Within r²SCAN+rVV10 with HSE06 band edges, Fm-3m TiN(100) on I41/amd ZrSiO4(110) (remark: this method failed a lab check: a barrier's change between two metals on one substrate) is found to have an electron barrier of 1.26 eV and a hole barrier of 5.23 eV.
YRh<sub>5</sub> on AlGaN<sub>2</sub> (0001) was studied in r²SCAN with HSE06 band edges (remark: this method failed its lab check), where its electron barrier equals 2.20 eV and its hole barrier equals 1.98 eV.
Within r²SCAN+rVV10 with HSE06 band edges, a Mo (100) (Im-3m) contact to LiF (100) (Fm-3m) (remark: this method failed a lab check: a barrier's change between two metals on one substrate) is found to have an electron barrier of 4.54 eV and a hole barrier of 7.31 eV.
In the lab, Au on ZrO2 shows a Schottky barrier for electrons of 3.5 eV (ALD film on (100) Si, internal photoemission). the ZrO<sub>2</sub> (001) (baddeleyite structure)–Au (111) interface was studied in r²SCAN+rVV10 with HSE06 band edges, where its electron barrier equals 1.75 eV.
Within r²SCAN+rVV10 with HSE06 band edges, a Co (0001) (P6<sub>3</sub>/mmc) contact to ZnGeO<sub>3</sub> (0001) (R-3) (remark: this method failed a lab check: a barrier's change between two metals on one substrate) is found to have an electron barrier of 1.46 eV and a hole barrier of 3.00 eV.
Ba on Ge (111) was studied in r²SCAN with HSE06 band edges, where its electron barrier equals 0.739 eV and its hole barrier equals -0.0868 eV.
Within r²SCAN+rVV10 with HSE06 band edges, a TiGe<sub>2</sub> (111) (Fddd) contact to Pr<sub>2</sub>O<sub>2</sub>Te (102) (I4/mmm) (remark: this method failed a lab check: a barrier's change between two metals on one substrate; 4f levels left out) is found to have an electron barrier of 1.35 eV and a hole barrier of 0.90 eV.
Within r²SCAN+rVV10 with HSE06 band edges, a MoP (10-10) (P-6m2) contact to Ba<sub>2</sub>HfS<sub>4</sub> (001) (I4/mmm) (remark: this method failed a lab check: a barrier's change between two metals on one substrate) is found to have an electron barrier of -0.32 eV and a hole barrier of 1.95 eV.